DFT results

PtK2C2 (P-3m1, no. 164), T = 600 K by r2SCAN → phonon frequency below which 50% of the heat is carried 57 1/cm, phonon frequency below which 90% of the heat is carried 453 1/cm
CoFe7 (I4/mmm, no. 139), neutral iron vacancy, 2a site (0, 0, 0), Fe-rich conditions by r2SCAN → E_form 1.6 eV
AuSr2N (R3m, no. 160) by r2SCAN → ratio of bulk modulus to shear modulus 1.93, speed of sound (longitudinal) 3.50 km s⁻¹, vt 1.94 km s⁻¹, mean sound speed 2.16 km s⁻¹, TD 222 K, κph,min 0.49 W/m-K
Zr2VFe3 (R-3m), at 4 GPa by PBEsol → net magnetization 0.3 Bohr magnetons per atom